{"compound": "La8RhPd5", "space_group": "I-4", "method": "r²SCAN", "energy above the convex hull [meV per atom]": 18, "cohesion energy [eV/atom]": 4.82, "DOS at EF [per eV per atom]": 1.02, "bare Sommerfeld coefficient [mJ/(mol K²)]": 33.7, "calculated density [g/cm³]": 7.54}
{"compound": "CuGa3P2Se2", "space_group": "#115", "method": "r²SCAN", "average linear thermal expansion coefficient at room temperature [ppm/K]": 7.131, "thermodynamic Grüneisen parameter γth at room temperature": 0.936, "heat capacity Cp at room temperature [J/(mol K)]": 182.48, "entropy S at T = 298.15 K [J/(mol K)]": 245.28}
{"compound": "Cr6N", "space_group": "#162", "method": "PBEsol+DMFT", "electronic heat capacity coefficient [mJ/(mol K²)]": 24.822}
{"compound": "Y2Au2Sn3", "space_group": "#63", "method": "r²SCAN", "energy above the convex hull [meV per atom]": 183, "cohesion energy [eV/atom]": 4.20, "DOS at EF [per eV per atom]": 0.30, "bare Sommerfeld coefficient [mJ/(mol K²)]": 4.97, "calculated density [g/cm³]": 9.28, "heat of formation with spin-orbit effects included [eV/atom]": -0.648}
{"compound": "Mg3Pd2AgIn3", "space_group": "P-62m", "method": "r²SCAN", "energy above the convex hull [meV per atom]": 36, "cohesion energy [eV/atom]": 2.99, "DOS at EF [per eV per atom]": 0.31, "bare Sommerfeld coefficient [mJ/(mol K²)]": 6.57, "calculated density [g/cm³]": 7.13}
{"compound": "iron monoaluminide (FeAl)", "space_group": "#74", "system": "+3% biaxial strain in the (001) plane, other dimensions held", "method": "PBEsol+DMFT", "electronic heat capacity coefficient [mJ/(mol K²)]": 37.88}
{"compound": "ZrRu2Si", "space_group": "#225", "method": "r²SCAN", "softest optical mode frequency at q = 0 (negative if unstable) [1/cm]": 218.4, "average linear thermal expansion coefficient at room temperature [ppm/K]": 6.957, "thermodynamic Grüneisen parameter γth at room temperature": 1.936, "heat capacity Cp at room temperature [J/(mol K)]": 92.04, "entropy S at T = 298.15 K [J/(mol K)]": 106.20}
{"compound": "anti-CdI2-type dititanium monoxide (Ti2O)", "system": "+2% uniaxial strain along [1-100]", "method": "PBEsol+DMFT", "electronic heat capacity coefficient [mJ/(mol K²)]": 3.051}